Q: What does DFT (r2SCAN) give for the (170) surface plane of orthorhombic Ta5W2Mo2B2 (Cmmm, orthorhombic)?
A: The surface energy per unit area is 3.37 J/m².

Task: estimate the DFT (r2SCAN) result for the (211) surface plane of tetragonal ZnAl2GeSb4 (I-42m, tetragonal).
Answer: surface energy per unit area 0.63 J/m²

Q: What does r²SCAN+rVV10 give for the (0001) surface plane of trigonal Li2CdTe2 (P3m1, trigonal)?
A: The surface energy per unit area is 0.27 J/m².

Task: estimate the hybrid DFT (HSE06) result for the (110) surface plane of tetragonal tantalum dioxide (I41/a, tetragonal) (10.2 Å slab) (remark: doubtful: it includes the strain energy of another functional's geometry).
Answer: surface energy per unit area 0.97 J/m²